crystal & theory & remark & result \\
\hline
NaSbO3/PbTiO3 interface on a (001) LaAl0.75Ga0.25O3 substrate & a dielectric-dependent hybrid+SOC & this method failed a lab check: barrier for electrons & conduction band lineup (second layer measured from the first layer) 0.676 eV \\
Al0.4375Ga0.5625As0.625P0.375/In0.125Ga0.875As on GaAs(110) & HSE06+SOC & - & conduction band lineup (second layer measured from the first layer) -0.413 eV; valence band lineup (first layer measured from the second layer) -0.447 eV; calculated Eg(first layer) 1.967 eV; calculated Eg(second layer) 1.108 eV \\